- KHgSbSe3 [P2_1/m, no. 11]: r²SCAN+rVV10 formation energy from the elements -0.59 eV per atom
- TiAg3 [P4/nmm, no. 129]: r2SCAN interband part of Im ε(ω) at a photon energy of 3 eV 4.1, interband part of Im ε(ω) at a photon energy of 5 eV 5.0
- NiPd5In2 [P4/nmm, no. 129]: PBEsol+DMFT at 600 K with a fixed double counting, paramagnetic DMFT spectral gap in the paramagnetic state 0.0 eV
- BaSiB2Se6 [P1, no. 1]: r2SCAN (remark: signs depend on the cell's orientation) piezoelectric strain coefficient d11 2.4 pC/N, piezoelectric strain coefficient d12 -2.1 pC/N, piezoelectric strain coefficient d13 0.3 pC/N, piezoelectric strain coefficient d14 -0.3 pC/N, piezoelectric strain coefficient d15 -0.6 pC/N, piezoelectric strain coefficient d16 16.3 pC/N